Computed values

PdNi$_{7}$Si$_{8}$ (010) surface (space group P-1), Ni-terminated, with Si and Ni beneath | r2SCAN | surface energy 1.9 J/m²
chalcopyrite GaAgS$_{2}$, antisite Ga on the S sublattice, in the growth that favours it most | r2SCAN with HSE06 band edges (remark: further charges may be stable) | formation energy with Fermi level at valence band top (charge +3) 0.98 eV | formation energy with Fermi level at valence band top (charge +2) 1.24 eV | formation energy with Fermi level at valence band top (charge +1) 1.40 eV | formation energy with Fermi level at valence band top (charge 0) 2.64 eV | formation energy with Fermi level at valence band top (charge -1) 4.39 eV | formation energy with Fermi level at valence band top (charge -2) 7.26 eV